Computed values

Compound & Symmetry & Method & Remark & Result \\
\hline
Y2CuAu & Fm-3m, #225 & MS-PBEl & - & unit cell volume (16 atoms) 354.0 Å³ \\
Cu2Al2GeO6 & C2/m, #12 & DFT-PBEsol & - & unit cell volume 241.5 Å³; number of atoms in the cell 22; volume per atom 10.98 Å³ \\
Cu2MnSnSe4 & Pmm2, #25 & CHGNet 0.3.0 (machine-learned potential) & - & unit cell volume 193.2 Å³; number of formula units Z 1 \\
PtZn2In & I-4m2, #119 & HSEsol+SOC & - & unit cell volume 124.5 Å³; number of atoms in the cell 8; volume per atom 15.56 Å³ \\
CoCu2Ga6 & I4/mmm, #139 & DFT-r2SCAN & - & unit cell volume 277.2 Å³; number of atoms in the cell 18 \\
TaCrC2 & P-6m2, #187 & DFT-PBE & - & unit cell volume (4 atoms) 46.76 Å³; volume per atom 11.69 Å³ \\
BiCrO3 & R-3c, #167 & SCAN+rVV10 & not the ground state & unit cell volume (hexagonal axes) 346.1 Å³; number of atoms in the cell 30 \\
CoPtW2P4 & P-3m1, #164 & DFT-HSE06 & - & unit cell volume (Z = 1) 110.8 Å³; volume per atom 13.86 Å³ \\
NbC & P63/mmc, #194 & DFT-PBE & - & unit cell volume (4 atoms) 52.82 Å³ \\
WRuIr2 & Amm2 & DFT-PBEsol & - & unit cell volume 225.9 Å³; number of atoms in the cell 16 \\
Cs2BaEuI6 & P31c & DFT-PBE & - & unit cell volume (Z = 2) 1184 Å³ \\
Tl2HfI6 & R-3, #148 & r²SCAN+rVV10 & - & unit cell volume (hexagonal axes) 1078 Å³; number of formula units Z 3 \\